Calculated properties

r²SCAN run on SrRuO3 (R-3c) finished: energy above hull = 0.0 meV/atom, cohesive energy = 5.37 eV/atom, states at Fermi level = 0.23 per eV per atom, unenhanced Sommerfeld coefficient = 2.65 mJ/(mol K²), density = 6.48 g/cm³; vs expt.: SrRuO3 (Pnma): Sommerfeld coefficient 33 mJ/(mol K²); SrRuO3 (orthorhombic, Pnma): density 6.484 g/cm³
PBEsol+DMFT run on Ir3RuO8 (iridium ruthenium oxide) (Immm, No. 71) finished: electronic heat capacity coefficient γ = 17.77 mJ/(mol K²)
r²SCAN run on Rh2CrSb (rhodium chromium antimonide) (I4/mmm, No. 139) finished: energy above hull = 0.0 meV/atom, cohesive energy = 4.59 eV/atom, states at Fermi level = 0.56 per eV per atom, unenhanced Sommerfeld coefficient = 5.24 mJ/(mol K²), density = 10.34 g/cm³, formation energy with spin-orbit coupling = -0.356 eV/atom
r²SCAN run on KPrF4 (potassium praseodymium fluoride) (Pnma, No. 62) finished: isochoric heat capacity (50 K) = 25.8 J/(mol K), isochoric heat capacity (100 K) = 71.4 J/(mol K), isochoric heat capacity (200 K) = 118.2 J/(mol K), isochoric heat capacity (298 K) = 133.8 J/(mol K), isochoric heat capacity (600 K) = 145.2 J/(mol K), isochoric heat capacity (1000 K) = 148.2 J/(mol K)
r2SCAN+U run on CaVF4 (calcium vanadium fluoride) (C2/c, No. 15) finished: isochoric heat capacity (50 K) = 18.6 J/(mol K), isochoric heat capacity (100 K) = 60.6 J/(mol K), isochoric heat capacity (200 K) = 109.8 J/(mol K), isochoric heat capacity (298 K) = 128.4 J/(mol K), isochoric heat capacity (600 K) = 144.0 J/(mol K), isochoric heat capacity (1000 K) = 147.6 J/(mol K)
r²SCAN run on Ca3Pt6SiB2 (R-3m, No. 166) finished: energy above hull = 47 meV/atom, cohesive energy = 5.68 eV/atom, states at Fermi level = 0.31 per eV per atom, unenhanced Sommerfeld coefficient = 8.6 mJ/(mol K²), density = 11.56 g/cm³, formation energy with spin-orbit coupling = -0.873 eV/atom
r²SCAN run on BaAg2SnS4 (I222) finished: vibrational entropy (50 K) = 60.8 J/(mol K), vibrational entropy (100 K) = 136.0 J/(mol K), vibrational entropy (200 K) = 244.0 J/(mol K), vibrational entropy (298 K) = 316.0 J/(mol K), vibrational entropy (600 K) = 450.4 J/(mol K), vibrational entropy (1000 K) = 551.2 J/(mol K)
r²SCAN run on Ba-Ni-Zn compound BaNi2Zn9 (I4_1/amd, No. 141) finished: energy above hull = 25 meV/atom, cohesive energy = 2.27 eV/atom, states at Fermi level = 0.56 per eV per atom, unenhanced Sommerfeld coefficient = 15.8 mJ/(mol K²), density = 7.39 g/cm³